Compound; Space group; Case; Functional; Result
Pnma BaBr2(100) on R-3c AlF3(01-12); -; -; r²SCAN+rVV10; "work of separation 0.99 J/m²; shortest distance across 2.43 Å; interface dipole -1.86 eV"
C7H8N4O; P21; -; LDA; hole mass (harmonic mean over directions) 2.748 m_e
FeMn5; P-62m; shear strain of +1.12% between the [11-20] and [1-100] directions; PBEsol; lowest optical phonon at the zone centre (negative if imaginary) 134.2 cm⁻¹
Fe2Ni9W; P4/mmm; -; r2SCAN; volume 11.1 Å³ per atom
P42/nmc ZrO2(001) with a P4/mmm CoPt(001) overlayer, fit 2; -; -; r²SCAN+rVV10; "shortest distance across 2.02 Å; interface dipole 0.0248 eV"
CaO6Pb2Te; P21/c; -; r2SCAN; volume 14.5 Å³ per atom
GePd6Pt2; P-1; -; r2SCAN; "mean Bader basin volume (Pd) 14.8 Å³; mean Bader basin volume (Pt) 16.6 Å³; mean Bader basin volume (Ge) 12.7 Å³"
Cu5MgO8; F-43m; -; r²SCAN shifted to the HSE06 gap; "direct absorption at 589 nm 0.00 per μm; efficiency of an ideal solar cell 0.5 μm thick by direct absorption 13.1 %"